DFT results

With HSE06 with r²SCAN's spin-orbit shift, we obtain for 1L-phosphorene/1L-WSTe a calculated band gap of the bottom layer of 1.65 eV and a calculated band gap of the top layer of 1.55 eV. With HSE06 with r²SCAN's spin-orbit shift, we obtain for 1L-MgCl2/1L-GaSe a calculated band gap of the bottom layer of 2.98 eV and a calculated band gap of the top layer of 7.44 eV. With HSE06 with r²SCAN's spin-orbit shift, we obtain for 1L-WTeSe/1L-MoSeS a calculated band gap of the bottom layer of 1.94 eV and a calculated band gap of the top layer of 1.49 eV. Calculations on 1L-CaFI/1L-WS2 with HSE06 with r²SCAN's spin-orbit shift yield a calculated band gap of the bottom layer of 2.04 eV and a calculated band gap of the top layer of 5.25 eV. With HSE06 with r²SCAN's spin-orbit shift, we obtain for CH on BiBrTe a calculated band gap of the bottom layer of 1.41 eV and a calculated band gap of the top layer of 4.32 eV. With HSE06 with r²SCAN's spin-orbit shift, we obtain for 1L-CdCl2/1L-Sb2Te3 a calculated band gap of the bottom layer of 0.718 eV and a calculated band gap of the top layer of 5.39 eV. Calculations on 1L-W0.75Mo0.25Se2/1L-HfS2 with HSE06 with r²SCAN's spin-orbit shift yield a calculated band gap of the bottom layer of 2.01 eV and a calculated band gap of the top layer of 1.74 eV. With HSE06 with r²SCAN's spin-orbit shift, we obtain for 1L-HfSSe/1L-W0.25Mo0.75Se2 a calculated band gap of the bottom layer of 1.776 eV and a calculated band gap of the top layer of 1.411 eV. With HSE06 with r²SCAN's spin-orbit shift, we obtain for 1L-ZrS3/1L-MoS2 a calculated band gap of the bottom layer of 2.07 eV and a calculated band gap of the top layer of 2.01 eV. With HSE06 with r²SCAN's spin-orbit shift, we obtain for 1L-SiH/1L-BiTeI a calculated band gap of the bottom layer of 1.17 eV and a calculated band gap of the top layer of 2.91 eV. Calculations on 1L-MoSi2N4/1L-PtSe2 with HSE06 with r²SCAN's spin-orbit shift yield a calculated band gap of the bottom layer of 1.74 eV and a calculated band gap of the top layer of 2.40 eV. Calculations on Mo0.75W0.25S2 on PtS2 with HSE06 with r²SCAN's spin-orbit shift yield a calculated band gap of the bottom layer of 2.62 eV and a calculated band gap of the top layer of 2.06 eV. With HSE06 with r²SCAN's spin-orbit shift, we obtain for 1L-LaOCl/1L-ZrNBr a calculated band gap of the bottom layer of 2.58 eV and a calculated band gap of the top layer of 5.90 eV. With HSE06 with r²SCAN's spin-orbit shift, we obtain for 1L-GeS/1L-SnS2 a calculated band gap of the bottom layer of 2.46 eV and a calculated band gap of the top layer of 2.38 eV. Calculations on WSeS on PtS2 with HSE06 with r²SCAN's spin-orbit shift yield a calculated band gap of the bottom layer of 2.621 eV and a calculated band gap of the top layer of 1.904 eV.